Calculated properties

LaSb (P4/mmm) by HSE06 → electronic density of states near the Fermi level (within about 0.2 eV) 0.455 states/eV per atom, average electron speed at the Fermi level 4.366 10⁵ m/s
Ca3PdCu (0 1 0) surface (P21/m, #11), 6.3 Å thick by PBEsol → electronic density of states near the Fermi level (within about 0.2 eV) 0.631 states/eV per atom